{"compound": "In₅Co₂Zr₄", "space_group": "P2/m", "method": "r2SCAN", "volume of the conventional unit cell (11 atoms) [Å³]": 223.3}
{"compound": "bismuth(III) oxide", "space_group": "Pbcn", "method": "MACE-MPA-0 (machine-learned potential)", "remark": "doubtful: it relaxed to a cell whose proportions differ from the given one's by over 8%", "unit cell volume (Z = 4) [Å³]": 401.4}
{"compound": "half-Heusler PtScSb", "space_group": "F4̄3m", "method": "PBEsol", "unit-cell volume (12 atoms) [Å³]": 251.6, "volume per atom [Å³]": 20.97}
{"compound": "NbTaGe", "space_group": "I4mm", "method": "rVV10", "unit cell volume [Å³]": 105.8, "number of formula units Z": 2}